Simulation summary

Formula, Space group, Functional, Remark, Result
Rb2TlInTe2, "Pm, #6", PET-OMat-S (machine-learned potential), -, conventional cell volume 531.6 Å³; number of atoms in the cell 12
BaCuO4, P-1, LC-ωPBE, -, conventional cell volume 169.5 Å³; number of formula units Z 2
La6P2Se3S, "C2, #5", r2SCAN, -, conventional cell volume (24 atoms) 666.8 Å³
Ag2Sb, "Fm-3m, #225", OFR2, -, conventional cell volume 271.3 Å³; number of atoms in the cell 12
Ga2PSb, "P3m1, #156", PET-OMat-S (machine-learned potential), -, conventional cell volume (4 atoms) 101.4 Å³; volume per atom 25.36 Å³
FePtSb2Te2, P21, r2SCAN, -, conventional cell volume 261.0 Å³; number of formula units Z 2; volume per atom 21.75 Å³
GeSb3, "R-3m, #166", HSE06, -, "conventional cell volume (hexagonal axes, 24 atoms) 690.2 Å³"
SnGeO4, "I-4m2, #119", MACE-MPA-0+D3(BJ) (machine-learned potential), -, conventional cell volume (12 atoms) 148.8 Å³
TiFe2Sn, "P4/mmm, #123", r2SCAN, -, conventional cell volume (Z = 1) 54.15 Å³; volume per atom 13.54 Å³
Cs2Ca3Br8, "R-3m, #166", r2SCAN, -, conventional cell volume (hexagonal axes) 1763 Å³; number of formula units Z 3
Li8ZrSnO8, Amm2, r2SCAN, -, conventional cell volume 376.3 Å³; number of formula units Z 2; volume per atom 10.45 Å³
Cs2BeSiO4, "Cm, #8", r2SCAN+rVV10, -, conventional cell volume 283.2 Å³; number of atoms in the cell 16; volume per atom 17.70 Å³
PtGaSn, F-43m, r2SCAN, -, conventional cell volume 239.9 Å³; number of atoms in the cell 12
SnGe2Si4C3, "Cm, #8", PET-MAD-S 1.6 (machine-learned potential), -, conventional cell volume 295.8 Å³; number of formula units Z 2
MoAg3, "Pmmm, #47", EAM (force field), doubtful: it relaxed to a cell whose proportions differ from the given one's by over 8%, conventional cell volume (4 atoms) 69.08 Å³
TiRhIr2Al4, R-3m, r2SCAN, -, "conventional cell volume (hexagonal axes, 24 atoms) 334.6 Å³"